Simulation summary

crystal & symmetry & functional & CIE L* & colour parameter a* & yellowness (b*) & chroma C* \\
\hline
monoclinic La$_{3}$Ag$_{2}$Sn$_{4}$ intermetallic & #12 & r2SCAN & 76 & 1 & -2 & 2 \\
tetragonal Hf$_{2}$Pd intermetallic & #139 & r2SCAN & 80 & 3 & 3 & 5 \\
Au4Zn & I4/m & r2SCAN & 88 & 7 & 29 & 30 \\
ScHfCoRh & F-43m & r2SCAN & 74 & 3 & 4 & 5 \\